Computed values

Calculations on Sc3Zn4In2 in C2/m with r2SCAN (remark: metallic, and in good metals electrons carry most of the heat) yield a Pugh ratio (K/G) of 1.57, a speed of longitudinal sound waves of 4.93 km/s, a transverse acoustic velocity of 2.89 km/s, an average speed of sound of 3.21 km/s, a Debye temp. of 357 K and a minimum lattice thermal conductivity of 0.83 W m-1 K-1.
With r2SCAN, we obtain for Hf<sub>3</sub>CoB<sub>7</sub> in Cmcm a principal EFG component V<sub>zz</sub> at the Co site of 4.47 ×10²¹ V/m², a η<sub>Q</sub>(Co) of 0.67, a magnitude of C<sub>Q</sub>(Co) of 45.4 MHz and a highest ν<sub>NQR</sub>(Co) of 9.27 MHz.
Calculations on conduction electrons in BaCaMgBi<sub>2</sub> in Cmc2<sub>1</sub> with HSE06+SOC yield a peak thermoelectric power factor per relaxation time at room temperature of 3.5 ×10¹⁰ W/(m K² s), a peak thermoelectric power factor per relaxation time at 600 K of 10 ×10¹⁰ W/(m K² s) and a peak thermoelectric power factor per relaxation time at 900 K of 20 ×10¹⁰ W/(m K² s).
Calculations on HfZrFeNi in F-43m with r2SCAN yield a magnetic moment per atom of 0.35 Bohr magnetons per atom.
With r2SCAN+rVV10 with HSE06 band edges, we obtain for a TiRu(100)/SrSi<sub>6</sub>N<sub>8</sub>(100) stack (remark: this method failed a lab check: a barrier's change between two metals on one substrate) an electron barrier height of 1.67 eV and a hole barrier height of 2.77 eV.
Calculations on Ca<sub>2</sub>NiPt<sub>3</sub>Sb<sub>4</sub> in P-4m2 with r2SCAN yield a calculated E<sub>g</sub>^SOC of 0.00 eV.
Calculations on ZnGa4Al7 in P-3m1 with r2SCAN yield a DOS at E<sub>F</sub> of 0.34 per eV per atom.
With HSE06, we obtain for O on Bi's site in Y3BiO3 in C2/m a (+/0) level relative to the valence band maximum of 0.22 eV, a (+/0) level's depth below the conduction band minimum of 0.49 eV, a (0/−) level relative to the valence band maximum of 0.48 eV and a (0/−) level's depth below the conduction band minimum of 0.23 eV.
With vdW-DF2, we obtain for a neutral oxygen self-interstitial in Y<sub>6</sub>In<sub>2</sub>CO in Fm-3m (supercell size: 30 atoms, reference: pure elements) (remark: doubtful: it includes the strain energy of another functional's geometry) an energy of formation of -4.36 eV.
With DSH, we obtain for LuGa<sub>2</sub>AlO<sub>6</sub> in R-3 a calculated energy gap of 6.67 eV.
Calculations on VCoRhPt in Pmmm with r2SCAN yield a density of states at the Fermi energy including spin-orbit interaction of 0.69 per eV per atom and a cohesive energy with SOC of 5.31 eV atom⁻¹.
Calculations on a randomly mixed alloy of Ti<sub>0.375</sub>Al<sub>0.625</sub>N in P6<sub>3</sub>mc with r2SCAN yield a cell volume per atom of 10.9 Å^3/atom.
Calculations on a selenium-for-chlorine substitution in cubic antiperovskite Na<sub>3</sub>OCl with HSE06 (remark: further charges may be stable) yield a (0/−) level relative to the valence band maximum of 0.68 eV and a (0/−) level's depth below the conduction band minimum of 2.91 eV.
With r2SCAN+DMFT at 600 K with a fixed double counting, we obtain for TiFeAl in Cmcm a smaller of the magnetic-ion shares of the valence and conduction band edge states in DMFT, taken as 0 when no gap exists or a wide band sets it of 0.00 %.
With PBEsol+DMFT, we obtain for CoPdCu in Imm2 a maximum PM-phase persistent d-shell moment of 1.720 Bohr magnetons and a maximum equal-time d-shell moment of 1.895 Bohr magnetons.
Calculations on ordered Cd<sub>1.5</sub>Hg<sub>0.5</sub>BeTe<sub>3</sub> in P3m1 with SevenNet-0+D3(BJ) (machine-learned potential) yield a stiffness matrix element C44 of 7.79 GPa, a Hill-averaged Poisson ratio of 0.395, a longitudinal acoustic velocity (polycrystalline average) of 3.150 km/s, an isotropic aggregate V<sub>S</sub> of 1.313 km/s and a Debye temperature from elastic constants of 142.6 K.
With r2SCAN, we obtain for AlSnAsO<sub>6</sub> in P-31c a valence-band separation E<sub>v1</sub> − E<sub>v2</sub> of 0.01 eV.
Calculations on an arsenic monovacancy in Ga<sub>5</sub>As<sub>3</sub>Se<sub>3</sub> in Pmm2 (2g site at (0, 0.17, 0.76)) with r2SCAN+rVV10 with HSE06 band edges (remark: further charges may be stable) yield a (+/−) level relative to the valence band maximum of 0.48 eV, a (+/−) level's depth below the conduction band minimum of 0.99 eV, a (−/2−) level relative to the valence band maximum of 1.25 eV, a (−/2−) level's depth below the conduction band minimum of 0.22 eV, a (2−/3−) level relative to the valence band maximum of 1.37 eV and a (2−/3−) level's depth below the conduction band minimum of 0.10 eV.
With HSE06, we obtain for PbSnTeSe in R3m a calculated min. direct gap of 0.46 eV.
With r2SCAN, we obtain for EuMgNiH<sub>4</sub> in P2<sub>1</sub>3 a μ_0M_s of 1.05 T.
With r2SCAN, we obtain for Mn3Co4Ga in I4/mmm a magnetic moment per atom of 1.52 Bohr magnetons per atom.
With r2SCAN+rVV10, we obtain for YPSe<sub>3</sub>S in P-1 an energy above hull (E<sub>hull</sub>) of 11 meV/atom, a cohesive energy of 4.22 eV atom⁻¹ and a crystallographic density D<sub>x</sub> of 4.12 g/cm3.
With r2SCAN, we obtain for BiAlRuO<sub>6</sub> in P4<sub>2</sub>nm an rms displacement of Bi along c at 298 K of 0.049 Å, a root mean square atomic displacement (Bi, ⊥ c, 298 K) of 0.058 Å, an rms displacement of Al along c at 298 K of 0.055 Å, a root mean square atomic displacement (Al, ⊥ c, 298 K) of 0.066 Å, an rms displacement of Ru along c at 298 K of 0.045 Å and a root mean square atomic displacement (Ru, ⊥ c, 298 K) of 0.051 Å.
With MS2, we obtain for a neutral selenium monovacancy (site 3 of 3) in Pb<sub>3</sub>Se<sub>2</sub>Te in P2/m (supercell size: 24 atoms, reference: pure elements) (remark: doubtful: it includes the strain energy of another functional's geometry) an energy of formation of 2.39 eV.